Computed values

r2SCAN+rVV10 run on monoclinic CdIn35Bi35O (space group Pm) finished: net spin moment = 0.0 μB/atom
r2SCAN run on orthorhombic HfRu6Al5 (space group Immm) finished: distance between the nearest ruthenium and aluminum atoms = 2.58 Å, distance between the nearest hafnium and ruthenium atoms = 2.67 Å
r2SCAN+SOC run on K5BaH7 (space group Cmcm) finished: spin-splitting energy ΔE (VB) = 0.00 meV, valence-band linear Rashba/Dresselhaus spin-splitting coefficient = 0.00 eV Å, magnitude of the conduction-band spin splitting = 0.00 meV, conduction-band spin-splitting coefficient α = 0.00 eV Å
r2SCAN run on hexagonal CaLaPd2Pt6B2 (space group P6/mmm) (remark: metallic, and in good metals electrons carry most of the heat) finished: B/G = 2.50, longitudinal elastic wave velocity (v_l) = 4.48 km s⁻¹, shear wave velocity = 2.29 km s⁻¹, average sound velocity = 2.56 km s⁻¹, Debye temperature T_D = 301 K, minimum lattice thermal conductivity = 0.78 W m⁻¹ K⁻¹